Simulation summary

Q: What does r2SCAN give for HfZr9Sn2 (space group P4/mmm)?
A: The unit cell volume is 271.8 Å³ and the number of formula units Z is 1.

Task: estimate the r2SCAN result for RhPdIn$_2$ (space group P4/mmm, No. 123).
Answer: unit cell volume (4 atoms) 67.80 Å³

Q: What does PBEsol give for InGaTlSb$_3$ (space group Imm2, No. 44)?
A: The unit cell volume is 398.3 Å³, the number of atoms in the cell is 12 and the volume per atom is 33.19 Å³.

Task: estimate the PBEsol result for Nb$_4$GaGeC$_2$ (space group P-6m2, No. 187).
Answer: unit cell volume 113.0 Å³, number of atoms in the cell 8 and volume per atom 14.12 Å³

Q: What does r2SCAN give for silicon dioxide (space group P1, No. 1)?
A: The unit cell volume (12 atoms) is 204.2 Å³ and the volume per atom is 17.02 Å³.

Task: estimate the r2SCAN result for Sc$_3$Sn (space group P6$_3$/mmc, No. 194).
Answer: unit cell volume 182.3 Å³ and number of formula units Z 2

Q: What does PBEsol give for SmMoRuSi$_2$ (space group I-4m2, No. 119)?
A: The unit cell volume is 172.3 Å³ and the number of atoms in the cell is 10.

Q: What does r2SCAN give for Tm$_2$GeO$_5$ (space group Pnma, No. 62)?
A: The unit cell volume (32 atoms) is 399.4 Å³.

Task: estimate the r2SCAN+rVV10 result for Rb$_4$Sc$_{19}$In$_{10}$ (space group P-3m1, No. 164).
Answer: unit cell volume (33 atoms) 1011 Å³ and volume per atom 30.64 Å³

Q: What does PBEsol give for γ-C2S (space group Pnma, No. 62)?
A: The unit cell volume (28 atoms) is 380.1 Å³ and the volume per atom is 13.57 Å³.

Q: What does r2SCAN+rVV10 give for Na$_3$BiSe$_3$ (space group I-43m, No. 217)?
A: The unit cell volume is 1676 Å³, the number of formula units Z is 8 and the volume per atom is 29.93 Å³.

Q: What does r2SCAN give for BiMgCdInO$_6$ (space group R3, No. 146)?
A: The unit cell volume (hexagonal axes) is 378.3 Å³, the number of formula units Z is 3 and the volume per atom is 12.61 Å³.